Computed values

According to r2SCAN, Gd3Co2Zn (No. 123) has a heat of formation of -0.07 eV per atom.